compound; symmetry; case; theory; remark; result
tetragonal Al2GeTe; I-42d; -; r²SCAN; doubtful; effective mass of electrons 0.33 mₑ
monoclinic PdRuCl6 (palladium ruthenium chloride); C2/m; -; r2SCAN+rVV10 shifted to the HSE06 gap; -; "calculated absorption onset relative to the band gap 0.14 eV; photon energy hν at the 10 per micron onset of direct absorption 2.47 eV; direct optical absorption coefficient α at λ = 589 nm 2.7 per μm; ideal solar cell efficiency for a 0.5 μm thick absorber with direct absorption only 20.2 %"
monoclinic Au-Ga-Sn compound Au8Ga2Sn; C2/m; -; r²SCAN; -; "d_NN(Au–Ga) 2.57 Å; shortest Au–Au distance 2.74 Å; d_NN(Au–Sn) 2.84 Å"
K2CsNbO4; I-4; -; GGA-PBEsol; without LO-TO splitting; maximum zone-center phonon frequency (no LO-TO splitting) 798 cm-1
Bi2Si4O11; P42/m; -; HSE06; -; magnetic moment 0.00 Bohr magnetons per atom
LiAlGeS4; I-4; -; derived from r2SCAN and from AFQMC on cohesion (with the RPA's size correction); -; cohesive energy per unit volume (AFQMC) 0.1903 eV/Å³
US4Cl; P-1; -; r2SCAN+rVV10 shifted to the HSE06 gap; -; "principal refractive index at 589 nm (9° from a) 2.45; n (λ = 589 nm, E nearly ⊥ ab) 2.70; refractive index for 589 nm light polarised at an angle of 9° to the b-axis 3.15"
cubic CaCu7O12 (calcium copper oxide); Im-3; C_i^{0}, simulation box of 40 atoms; GGA-PBEsol; -; density of states within about 0.4 eV of the Fermi energy 0.429 states/eV per atom
La6RhIr2Au; R3; -; r²SCAN; -; "rhodium electric field gradient (V_zz) -1.99 ×10²¹ V/m²; η of the EFG at Rh 0.00"
cubic Sm-Au-In compound SmAu2In; Fm-3m; (111) surface plane, terminated by In over Au; r²SCAN; -; vacuum work function 4.42 eV
tetragonal La-Ag-Zn compound LaAg6Zn2; P4/mmm; -; r²SCAN; -; "single-crystal elastic constant C11 108 GPa; single-crystal elastic constant C12 60.3 GPa; single-crystal elastic constant C13 80.4 GPa; single-crystal elastic constant C33 109 GPa; single-crystal elastic constant C44 45.7 GPa; single-crystal elastic constant C66 22.2 GPa"
orthorhombic Ca-Au-Ga compound CaAuGa; Pnma; (100) surface plane, terminated by Ga over Au; r²SCAN; -; vacuum work function 4.28 eV
tetragonal Y-Zr-Ir-Ga compound Y2ZrIr4Ga3; P-4m2; -; r²SCAN; -; calculated band gap E_g 0.00 eV
distorted-rutile niobium(IV) oxide; I4_1/a; temperature: 600 K; r²SCAN; -; "median MFP of heat-carrying phonons 11 nm; median v_g (heat carriers) 3.5 km s⁻¹; κ-weighted median phonon relaxation time 3.2 ps"
C14H20CoN18S2; P-1; -; HSE06; -; calculated band gap E_g 3.71 eV
TiN (001) coating on rutile-type SiO2 (100); -; -; r2SCAN+rVV10; -; film–substrate separation 2.76 Å